First-principles data

BiTi on amorphous HfO2 was studied in DFT-r2SCAN (remark: a learned potential made the glass; this method failed a lab check: effective work function on HfO₂), where its effective work function equals 3.71 eV.
Within r2SCAN+rVV10, Cl₆NaOsTl (C2) is found to have a ΔEf of -1.10 eV/atom.
Ga₅Ru₂Sr (Immm) was studied in DFT-r2SCAN, where its imaginary part of the interband dielectric function at 0.5 eV equals 66, its imaginary part of the interband dielectric function at 0.75 eV equals 46, its imaginary part of the interband dielectric function at 1 eV equals 38, its imaginary part of the interband dielectric function at 1.25 eV equals 27, its imaginary part of the interband dielectric function at 1.5 eV equals 21 and its imaginary part of the interband dielectric function at 2 eV equals 15.
As₄Hf₂Ni₂Rh₂Ti (Pm) was studied in DFT-r2SCAN, where its average on-site force constant of Hf equals 152 N/m, its average on-site force constant of Ti equals 144 N/m, its average on-site force constant of Ni equals 125 N/m, its average on-site force constant of Rh equals 137 N/m and its average on-site force constant of As equals 179 N/m.
Electrons in the conduction band of BiS₃Y (P2₁/m) was studied in HSE06+SOC, where its thermopower at 900 K for a doping level of 1e+18 cm⁻³ equals -699 μV K⁻¹, its thermopower at 900 K for a doping level of 1e+19 cm⁻³ equals -501 μV K⁻¹, its thermopower at 900 K for a doping level of 1e+20 cm⁻³ equals -304 μV K⁻¹ and its thermopower at 900 K for a doping level of 1e+21 cm⁻³ equals -113 μV K⁻¹.
Within r2SCAN+SOC, electrons in the conduction band of Li₂NbO₆Ta (R3) is found to have a maximum power factor divided by relaxation time at 300 K of 33 ×10¹⁰ W/(m K² s), a maximum power factor divided by relaxation time at 600 K of 63 ×10¹⁰ W/(m K² s) and a maximum power factor divided by relaxation time at 900 K of 73 ×10¹⁰ W/(m K² s).
AlF₅Mg (Immm) was studied in DFT-r2SCAN, where its ΔEf equals -3.81 eV/atom.
A-site-ordered perovskite BaCo₂LaO₆ (double counting: following, bands: pbesol, kelvin: 600) was studied in PBEsol+DMFT at 600 K, where its magnetic-ion share of the DMFT DOS at the gap edge where that share is smaller (0 if gapless or if a wide band sets the gap) equals 0.00 %.
Within DFT-r2SCAN, the (110) surface of Ca2ThMoO4(AsO4)(PO4) (I41md) is found to have a surface energy σ of 0.76 J/m².
AgIn₅Se₈ (P4̄2m) was studied in r2SCAN+rVV10 with HSE06 band edges, where its p-type pinning energy E_pin(p) − E_VBM equals 0.48 eV and its n-type Fermi-level limit below the conduction band edge equals -0.11 eV.
Within r2SCAN with HSE06 band edges, a Vac(Rh) center in BiRhSe (P2₁3) (at the chemical potential limit most favorable to the defect) (remark: further charges may be stable) is found to have a ΔHf (EF = E_VBM + Eg/2) of 1.75 eV.
Hf₂In (I4/mmm) was studied in DFT-r2SCAN, where its atomic volume equals 21.9 Å^3/atom.